First-principles data

r²SCAN+rVV10 predicts that Ca2GeSe4 [Pnma, #62] has a B0 of 39 GPa.
r2SCAN gives Zn3BeS4 [I-42m] a B0 of 83 GPa.
PBEsol gives IrRh6Cd [P4/mmm] a B0 of 259 GPa.
r2SCAN predicts that NdTm3S6 [P21/m] has a B0 of 81 GPa.
r2SCAN gives BiFeCl4 [P4/nnc, #126] a B0 of 8 GPa.
r2SCAN gives Bi2O3(SeO4) [P1] a B0 of 49 GPa.
r2SCAN predicts that HfTi3 [P63/mmc] has a B0 of 114 GPa.
r2SCAN gives Ga6As5Sb [P3m1, #156] a B0 of 67 GPa.
r2SCAN gives Ta2WAl [P4/mmm, #123] a B0 of 208 GPa.
r2SCAN gives Sc2Zr2CBi2 [I4/mmm, #139] a B0 of 82 GPa.
PBEsol predicts that Pb2CdSnTe4 [R-3m, #166] has a B0 of 48 GPa.
r2SCAN gives ZrWB2 [Amm2, #38] a B0 of 253 GPa.
PET-MAD-S 1.6 (machine-learned potential) predicts that Ag2CuAlSe4 [I-4, #82] has a B0 of 57 GPa.
r2SCAN predicts that HfZn7 [Fm-3m, #225] has a B0 of 93 GPa.
r2SCAN predicts that Pr5Ir2O12 [C2/m] has a B0 of 149 GPa.
PBEsol predicts that CeSmN2 [R-3m, #166] has a B0 of 165 GPa.
PET-OMat-S (machine-learned potential) predicts that Ta3VSn4 [Amm2] has a B0 of 92 GPa.
PET-OMAD-S (machine-learned potential) gives Sr2CdSi [Amm2, #38] a B0 of 32 GPa.
In experiments on KMnF3 (Pm-3m), the bulk modulus is 64.89 GPa (perovskite, single crystal, 298 K, adiabatic, ultrasonic pulse). r²SCAN+U predicts that cubic perovskite KMnF3 [Pm-3m, #221] has a B0 of 69 GPa.
r2SCAN gives KLuS2 [R-3m] a B0 of 50 GPa.
r²SCAN+U gives Li3NiO3 [Pnnm] a B0 of 84 GPa.
r2SCAN predicts that Ni2Sn3 [P63/mmc, #194] has a B0 of 107 GPa.
r2SCAN gives Sc4AlSnN2 [P-6m2, #187] a B0 of 115 GPa.
r2SCAN gives CaHfS3 [Pnma] a B0 of 78 GPa.
r2SCAN gives Hf2Rh6B [Fm-3m] a B0 of 246 GPa.
r2SCAN gives PdAu3 [I4/mmm, #139] a B0 of 161 GPa.
HSE06 predicts that TiMo3C2P2 [P3m1, #156] has a B0 of 248 GPa.
r2SCAN gives K3Ag3SbAs [R3m] a B0 of 24 GPa.
r2SCAN gives BaZn2P2 [I4/mmm] a B0 of 61 GPa.
r2SCAN predicts that LaAs3 [C2/m, #12] has a B0 of 68 GPa.
SevenNet-l3i5 (machine-learned potential) predicts that Al6N5As [R3, #146] has a B0 of 159 GPa.
r2SCAN gives V3Zn4 [P21/m] a B0 of 115 GPa.